First-principles data

According to r2SCAN, Nb4Mo3Re intermetallic (Pmmm, orthorhombic) has a volume-specific absorption cross-section σ_abs/V of a small sphere in H₂O (400–700 nm) of 11 μm²/μm³ and a volume-specific absorption cross-section σ_abs/V of a small sphere in H₂O (700–1350 nm) of 4.0 μm²/μm³.

At the r2SCAN level, MgAgAl (Imma) shows a volume-specific absorption cross-section σ_abs/V of a small sphere in H₂O (400–700 nm) of 9.5 μm²/μm³ and a volume-specific absorption cross-section σ_abs/V of a small sphere in H₂O (700–1350 nm) of 3.0 μm²/μm³.

According to r2SCAN, tin vanadium sulfide (SnVS2) (R-3m, rhombohedral) has a volume-specific absorption cross-section σ_abs/V of a small sphere in H₂O (400–700 nm) of 23 μm²/μm³ and a volume-specific absorption cross-section σ_abs/V of a small sphere in H₂O (700–1350 nm) of 6.1 μm²/μm³.

At the r2SCAN level, MgPt3 intermetallic (I4/mmm, tetragonal) shows a volume-specific absorption cross-section σ_abs/V of a small sphere in H₂O (400–700 nm) of 13 μm²/μm³ and a volume-specific absorption cross-section σ_abs/V of a small sphere in H₂O (700–1350 nm) of 3.5 μm²/μm³.